Computed values

r2SCAN predicts that a LaPt5 contact to ZnO(000-1) has an interface energy of 0.53 J/m².
r²SCAN+rVV10 gives C33H20 in I-4, tetragonal a hole mass (in the ab plane) of 3.5 m_e.
r²SCAN+rVV10 predicts that Bi3Ca4Sr2O2 in I4/mmm, tetragonal has an elastic constant (C11) of 66.7 GPa, an elastic constant (C12) of 53.3 GPa, an elastic constant (C13) of 27.0 GPa, an elastic constant (C33) of 77.7 GPa, an elastic constant (C44) of 22.3 GPa and an elastic constant (C66) of 51.8 GPa.
r2SCAN gives CuErSrS3 in Cmcm, orthorhombic (remark: has imaginary modes) a most imaginary phonon frequency of -19 cm-1 and a highest phonon frequency of 310 cm-1.
r2SCAN predicts that Hg2Mg4Se2TeS3 in C2, monoclinic has a lowest optical phonon at the zone centre (negative if imaginary) of 18.75 cm⁻¹.
HSE06 gives C2H3CuN4S in P21/c, monoclinic a calculated least direct gap of 3.56 eV and a calculated band gap with spin-orbit coupling of 3.51 eV.
r2SCAN gives Yb3Ge5 in P-62m a plasma frequency of 2.68 eV, a rms Fermi velocity of 3.08 ×10⁵ m/s, a resistivity times mean free path of 23.1 ×10⁻¹⁶ Ω m², a lowest plasma frequency of 2.61 eV, a highest plasma frequency of 2.71 eV and a resistivity times mean free path along best axis of 20.2 ×10⁻¹⁶ Ω m².
GFN1-xTB (tight binding) gives ordered Si0.1Ge0.9 in I-4m2, tetragonal (uniaxial strain ∥ [110]: -1.6%) an energy relative to the unstrained cell of 1.362 meV/atom and a uniaxial stress, positive in tension of -1.125 GPa.
r2SCAN gives Ba2C3 in C2/m, monoclinic a net magnetic moment of 0.00 μB per atom.
SCAN predicts that HfCs2Cl4Br2 in C2/m, monoclinic (remark: doubtful: it includes the strain energy of another functional's geometry) has a formation energy of -2.22 eV per atom.
r²SCAN+U predicts that KGe2V3O9 in P63/mmc, hexagonal has a rms displacement at 298 K (O, c) of 0.095 Å and a rms displacement at 298 K (O, perpendicular to c) of 0.109 Å.
r2SCAN predicts that AlNi2Tb2 in Immm, orthorhombic has a states at the Fermi level of 0.57 per eV per atom.